Calculated properties

* rhombohedral Zn$_{9}$Sr$_{2}$Ba (space group R$\bar{3}$m): r²SCAN Im ε$_{inter}$ at ħω = 0.5 eV 95, Im ε$_{inter}$ at ħω = 0.75 eV 76, Im ε$_{inter}$ at ħω = 1 eV 58, Im ε$_{inter}$ at ħω = 1.25 eV 38, Im ε$_{inter}$ at ħω = 1.5 eV 28, Im ε$_{inter}$ at ħω = 2 eV 9.9
* triclinic Ga$_{2}$Rh$_{4}$Mg$_{5}$ (space group P$\bar{1}$): r²SCAN Im ε$_{inter}$ at ħω = 0.5 eV 32, Im ε$_{inter}$ at ħω = 0.75 eV 24, Im ε$_{inter}$ at ħω = 1 eV 23, Im ε$_{inter}$ at ħω = 1.25 eV 22, Im ε$_{inter}$ at ħω = 1.5 eV 21, Im ε$_{inter}$ at ħω = 2 eV 17
* tetragonal AlRhMg$_{2}$ (space group P4mm): r²SCAN Im ε$_{inter}$ at ħω = 3 eV 12, Im ε$_{inter}$ at ħω = 5 eV 4.8
* monoclinic La$_{6}$Ge$_{2}$BiSe$_{3}$ (space group C2/m): r2SCAN+rVV10 Im ε$_{inter}$ at ħω = 3 eV 8.6, Im ε$_{inter}$ at ħω = 5 eV 8.2
* CuIn5 (space group I4/mcm): r²SCAN Im ε$_{inter}$ at ħω = 0.5 eV 194, Im ε$_{inter}$ at ħω = 0.75 eV 129, Im ε$_{inter}$ at ħω = 1 eV 89, Im ε$_{inter}$ at ħω = 1.25 eV 65, Im ε$_{inter}$ at ħω = 1.5 eV 40, Im ε$_{inter}$ at ħω = 2 eV 20
* orthorhombic Pd$_{2}$RhZr$_{3}$ (space group Cmmm): r²SCAN Im ε$_{inter}$ at ħω = 3 eV 8.0, Im ε$_{inter}$ at ħω = 5 eV 13
* SrYMg2Au4 (space group R-3m): r²SCAN Im ε$_{inter}$ at ħω = 0.5 eV 84, Im ε$_{inter}$ at ħω = 0.75 eV 31, Im ε$_{inter}$ at ħω = 1 eV 15, Im ε$_{inter}$ at ħω = 1.25 eV 13, Im ε$_{inter}$ at ħω = 1.5 eV 14, Im ε$_{inter}$ at ħω = 2 eV 11
* hexagonal In$_{3}$Au$_{2}$ (space group P6$_{3}$/mmc): r²SCAN Im ε$_{inter}$ at ħω = 0.5 eV 118, Im ε$_{inter}$ at ħω = 0.75 eV 58, Im ε$_{inter}$ at ħω = 1 eV 38, Im ε$_{inter}$ at ħω = 1.25 eV 34, Im ε$_{inter}$ at ħω = 1.5 eV 34, Im ε$_{inter}$ at ħω = 2 eV 28